formula & symmetry & functional & result \\
\hline
hexagonal SrPd3Si2 & No. 191 & r2SCAN meta-GGA & states at the Fermi level per eV per atom of its element (Sr 4d) 0.68; states at the Fermi level per eV per atom of its element (Pd 4d) 0.19; states at the Fermi level per eV per atom of its element (Si 3p) 0.38 \\
rhombohedral thallium monosulfide & No. 166 & r²SCAN+rVV10 & states at the Fermi level per eV per atom of its element (Tl 6s) 0.037; states at the Fermi level per eV per atom of its element (Tl 6p) 0.014; states at the Fermi level per eV per atom of its element (S 3p) 0.075 \\
CsAgMn2I8 & R-3 & r²SCAN+U+rVV10 & states at the Fermi level per eV per atom of its element (Ag 4d) 0.36; states at the Fermi level per eV per atom of its element (Mn 3d) 0.16; states at the Fermi level per eV per atom of its element (I 5p) 0.73 \\
orthorhombic V3Cr13 & No. 38 & r2SCAN meta-GGA & states at the Fermi level per eV per atom of its element (V 3d) 1.02; states at the Fermi level per eV per atom of its element (Cr 3d) 0.29 \\
tetragonal BaPd4Si2 & No. 136 & r2SCAN meta-GGA & states at the Fermi level per eV per atom of its element (Ba 5d) 0.64; states at the Fermi level per eV per atom of its element (Pd 4d) 0.41; states at the Fermi level per eV per atom of its element (Si 3p) 0.80 \\
tetragonal Ag2ZnIn & No. 123 & r2SCAN meta-GGA & states at the Fermi level per eV per atom of its element (Ag 4d) 0.037; states at the Fermi level per eV per atom of its element (Zn 3d) 0.003; states at the Fermi level per eV per atom of its element (In 5s) 0.11; states at the Fermi level per eV per atom of its element (In 5p) 0.27 \\
orthorhombic Ba3Au4Bi4 & No. 71 & r²SCAN+rVV10 & states at the Fermi level per eV per atom of its element (Ba 5d) 0.28; states at the Fermi level per eV per atom of its element (Au 5d) 0.046; states at the Fermi level per eV per atom of its element (Bi 6s) 0.013; states at the Fermi level per eV per atom of its element (Bi 6p) 0.22 \\
MnCo4Ga3 & Pmmm & r2SCAN meta-GGA & states at the Fermi level per eV per atom of its element (Mn 3d) 0.33; states at the Fermi level per eV per atom of its element (Co 3d) 0.44; states at the Fermi level per eV per atom of its element (Ga 4s) 0.015; states at the Fermi level per eV per atom of its element (Ga 4p) 0.12 \\
Nb5Se8 & P63/mmc & r2SCAN meta-GGA & states at the Fermi level per eV per atom of its element (Nb 4d) 0.68; states at the Fermi level per eV per atom of its element (Se 4p) 0.10 \\
hexagonal Ba2CaAg6 & No. 191 & r2SCAN meta-GGA & states at the Fermi level per eV per atom of its element (Ba 5d) 0.50; states at the Fermi level per eV per atom of its element (Ca 3d) 0.28; states at the Fermi level per eV per atom of its element (Ag 4d) 0.022 \\
cubic HfZr6Zn & No. 200 & r2SCAN meta-GGA & states at the Fermi level per eV per atom of its element (Hf 5d) 1.33; states at the Fermi level per eV per atom of its element (Zr 4d) 1.33; states at the Fermi level per eV per atom of its element (Zn 3d) 0.014 \\
tetragonal LaNi2Sb2 & No. 129 & r2SCAN meta-GGA & states at the Fermi level per eV per atom of its element (La 5d) 0.39; states at the Fermi level per eV per atom of its element (La 4f) 0.084; states at the Fermi level per eV per atom of its element (Ni 3d) 0.50; states at the Fermi level per eV per atom of its element (Sb 5s) 0.030; states at the Fermi level per eV per atom of its element (Sb 5p) 0.26 \\
trigonal Pb2Bi2Te5 & No. 164 & r²SCAN+rVV10 & states at the Fermi level per eV per atom of its element (Pb 6s) 0.008; states at the Fermi level per eV per atom of its element (Pb 6p) 0.020; states at the Fermi level per eV per atom of its element (Bi 6s) 0.001; states at the Fermi level per eV per atom of its element (Bi 6p) 0.15; states at the Fermi level per eV per atom of its element (Te 5s) 0.008; states at the Fermi level per eV per atom of its element (Te 5p) 0.042 \\
tetragonal Ni4InSn6 & No. 121 & r2SCAN meta-GGA & states at the Fermi level per eV per atom of its element (Ni 3d) 0.57; states at the Fermi level per eV per atom of its element (In 5s) 0.22; states at the Fermi level per eV per atom of its element (In 5p) 0.21; states at the Fermi level per eV per atom of its element (Sn 5s) 0.14; states at the Fermi level per eV per atom of its element (Sn 5p) 0.34 \\
Nb6MoZn & I4/mmm & r2SCAN meta-GGA & states at the Fermi level per eV per atom of its element (Nb 4d) 1.14; states at the Fermi level per eV per atom of its element (Mo 4d) 0.65; states at the Fermi level per eV per atom of its element (Zn 3d) 0.046 \\
monoclinic Zr2Se2S & No. 15 & r2SCAN meta-GGA & states at the Fermi level per eV per atom of its element (Zr 4d) 0.97; states at the Fermi level per eV per atom of its element (Se 4p) 0.18; states at the Fermi level per eV per atom of its element (S 3p) 0.092 \\
orthorhombic BaMgAg2Zn & No. 44 & r2SCAN meta-GGA & states at the Fermi level per eV per atom of its element (Ba 5d) 0.74; states at the Fermi level per eV per atom of its element (Ag 4d) 0.028; states at the Fermi level per eV per atom of its element (Zn 3d) 0.005 \\
orthorhombic Mg3Cu & No. 62 & r2SCAN meta-GGA & states at the Fermi level per eV per atom of its element (Cu 3d) 0.036 \\
TiNi & P-3 & r2SCAN meta-GGA & states at the Fermi level per eV per atom of its element (Ti 3d) 0.82; states at the Fermi level per eV per atom of its element (Ni 3d) 0.37 \\
AlB2-type titanium diboride & - & r2SCAN meta-GGA & states at the Fermi level per eV per atom of its element (Ti 3d) 0.30; states at the Fermi level per eV per atom of its element (B 2p) 0.031 \\
SbTeSe3 & P21/m & r²SCAN+rVV10 & states at the Fermi level per eV per atom of its element (Sb 5s) 0.003; states at the Fermi level per eV per atom of its element (Sb 5p) 0.004; states at the Fermi level per eV per atom of its element (Te 5s) 0.017; states at the Fermi level per eV per atom of its element (Te 5p) 0.18; states at the Fermi level per eV per atom of its element (Se 4p) 0.059 \\
tetragonal Zr4TaGa3 & No. 140 & r2SCAN meta-GGA & states at the Fermi level per eV per atom of its element (Zr 4d) 0.90; states at the Fermi level per eV per atom of its element (Ta 5d) 0.71; states at the Fermi level per eV per atom of its element (Ga 4s) 0.012; states at the Fermi level per eV per atom of its element (Ga 4p) 0.20 \\
orthorhombic Y6IrIn2 & No. 38 & r2SCAN meta-GGA & states at the Fermi level per eV per atom of its element (Y 4d) 0.87; states at the Fermi level per eV per atom of its element (Ir 5d) 0.30; states at the Fermi level per eV per atom of its element (In 5s) 0.034; states at the Fermi level per eV per atom of its element (In 5p) 0.58 \\
tetragonal Pd9Bi2Sb & No. 123 & r2SCAN meta-GGA & states at the Fermi level per eV per atom of its element (Pd 4d) 0.72; states at the Fermi level per eV per atom of its element (Bi 6s) 0.066; states at the Fermi level per eV per atom of its element (Bi 6p) 1.16; states at the Fermi level per eV per atom of its element (Sb 5s) 0.057; states at the Fermi level per eV per atom of its element (Sb 5p) 1.06 \\